Computed values

We ran r2SCAN, static, by perturbation theory on KH2BrCl2 (Imm2) and found that its powder-averaged static d is 1.63 pm/V and its largest static d for like polarisations is 2.83 pm/V.